Pb₃CaTe₄ in Pm3̄m, No. 221 | PET-OMAD, Reuss's bound at 300 K (on a structure that the potential relaxed and DFT didn't) | KR (300 K, MLIP) 36 GPa
Rh₄BaSb₁₂ in Im3̄, No. 204 | a learned potential, Reuss's bound at 300 K, on a structure that the potential relaxed and DFT didn't | KR (300 K, MLIP) 94.1 GPa
Na3TbCd2Pb2 in Fmm2 | a learned potential, Reuss's bound at 300 K, on a structure that the potential relaxed and DFT didn't | KR (300 K, MLIP) 32.5 GPa
Ir₃Zr₅N in P6₃/mcm, No. 193 | a learned potential, Reuss's bound at 300 K, on a structure that the potential relaxed and DFT didn't | KR (300 K, MLIP) 192 GPa